N$_{2}$SiTi$_{4}$ (space group Cmcm, #63) | DFT (r2SCAN) | Ti–N nearest-neighbor distance: 2.06 Å | Ti–Si nearest-neighbor distance: 2.48 Å
Ca$_{2}$Mg$_{2}$Zn (space group R$\bar{3}$m, #166) | DFT (r2SCAN) | Mg–Zn nearest-neighbor distance: 2.77 Å | Ca–Zn nearest-neighbor distance: 3.21 Å
NaO$_{4}$PbRb$_{3}$ (space group P2$_{1}$/c, #14) | DFT (r2SCAN) | Pb–O nearest-neighbor distance: 2.08 Å | Na–O nearest-neighbor distance: 2.26 Å | Rb–O nearest-neighbor distance: 2.75 Å
Mo$_{2}$NbSe$_{4}$Te$_{2}$ (space group P3m1, #156) | r²SCAN+rVV10 | Mo–Se nearest-neighbor distance: 2.55 Å | Nb–Te nearest-neighbor distance: 2.78 Å
C$_{4}$NbTi$_{4}$ (space group I4/m, #87) | DFT (r2SCAN) | Ti–C nearest-neighbor distance: 2.06 Å | Nb–C nearest-neighbor distance: 2.19 Å
Er$_{2}$Se$_{4}$Sr (space group Pnma, #62) | r²SCAN+rVV10 | Er–Se nearest-neighbor distance: 2.77 Å | Sr–Se nearest-neighbor distance: 3.18 Å
Fe$_{2}$WZn (space group Fm$\bar{3}$m, #225) | DFT (r2SCAN) | Fe–Zn nearest-neighbor distance: 2.56 Å | W–Fe nearest-neighbor distance: 2.56 Å
Fe$_{7}$Ga$_{2}$Y$_{3}$ (space group R$\bar{3}$m, #166) | DFT (r2SCAN) | Fe–Ga nearest-neighbor distance: 2.52 Å | NN Fe–Fe separation: 2.54 Å | Y–Fe nearest-neighbor distance: 2.98 Å | Y–Ga nearest-neighbor distance: 3.02 Å
AlBaS$_{4}$Sb (space group P2$_{1}$/m, #11) | r²SCAN+rVV10 | Al–S nearest-neighbor distance: 2.18 Å | Sb–S nearest-neighbor distance: 2.48 Å | Ba–S nearest-neighbor distance: 3.05 Å
Ag$_{4}$HfZn$_{5}$ (space group P4/mmm, #123) | DFT (r2SCAN) | Ag–Zn nearest-neighbor distance: 2.72 Å | Hf–Zn nearest-neighbor distance: 2.88 Å
Rh2ZrSn (space group Pmmn) | DFT (r2SCAN) | Rh–Sn nearest-neighbor distance: 2.76 Å | Rh–Zr nearest-neighbor distance: 2.76 Å
BaCu$_{2}$Ge$_{2}$Y (space group P$\bar{3}$m1, #164) | DFT (r2SCAN) | Cu–Ge nearest-neighbor distance: 2.51 Å | Y–Cu nearest-neighbor distance: 2.94 Å | Ba–Ge nearest-neighbor distance: 3.48 Å
Ba3Au2Bi4 (space group C2/m) | r²SCAN+rVV10 | Au–Bi nearest-neighbor distance: 2.79 Å | Ba–Au nearest-neighbor distance: 3.46 Å
AgSiTm (space group P$\bar{6}$2m, #189) | DFT (r2SCAN) | Ag–Si nearest-neighbor distance: 2.65 Å | Tm–Si nearest-neighbor distance: 2.91 Å
CaO$_{5}$Sn$_{2}$ (space group Cmcm, #63) | DFT (r2SCAN) | Sn–O nearest-neighbor distance: 2.00 Å | Ca–O nearest-neighbor distance: 2.18 Å
Mg3VO4 (space group Cmmm) | r²SCAN+U | Mg–O nearest-neighbor distance: 2.08 Å | V–O nearest-neighbor distance: 2.15 Å